Simulation summary

Within r²SCAN+rVV10, La₂YTe₃ (lanthanum yttrium telluride) (space group Immm, no. 71) is found to have an absorption of a small sphere in water (400 to 700 nm) of 21 μm²/μm³ and an absorption of a small sphere in water (700 to 1350 nm) of 22 μm²/μm³.
Within r2SCAN, intermetallic Ba₂IrGa₆ (space group P-3m1, no. 164) is found to have an absorption of a small sphere in water (400 to 700 nm) of 21 μm²/μm³ and an absorption of a small sphere in water (700 to 1350 nm) of 5.5 μm²/μm³.
Within r2SCAN, intermetallic Mg₅AuZn₂ (space group I4/mcm, no. 140) is found to have an absorption of a small sphere in water (400 to 700 nm) of 8.3 μm²/μm³ and an absorption of a small sphere in water (700 to 1350 nm) of 1.4 μm²/μm³.
intermetallic Yb₂Cu₂Al (space group Immm, no. 71) was studied in r2SCAN, where its absorption of a small sphere in water (400 to 700 nm) equals 26 μm²/μm³ and its absorption of a small sphere in water (700 to 1350 nm) equals 3.7 μm²/μm³.
Within r2SCAN, intermetallic SrLa₃Al₂ (space group Pmc2₁, no. 26) is found to have an absorption of a small sphere in water (400 to 700 nm) of 19 μm²/μm³ and an absorption of a small sphere in water (700 to 1350 nm) of 4.5 μm²/μm³.
Nb₄GaC₃ (niobium gallium carbide) (space group P6₃/mmc, no. 194) was studied in r2SCAN, where its absorption of a small sphere in water (400 to 700 nm) equals 10 μm²/μm³ and its absorption of a small sphere in water (700 to 1350 nm) equals 2.8 μm²/μm³.
Within r2SCAN, La2IrPd3Ge4 (space group P-4m2) is found to have an absorption of a small sphere in water (400 to 700 nm) of 23 μm²/μm³ and an absorption of a small sphere in water (700 to 1350 nm) of 6.6 μm²/μm³.
Within r2SCAN, LaPtGe₂ (lanthanum platinum germanide) (space group Immm, no. 71) is found to have an absorption of a small sphere in water (400 to 700 nm) of 13 μm²/μm³ and an absorption of a small sphere in water (700 to 1350 nm) of 5.8 μm²/μm³.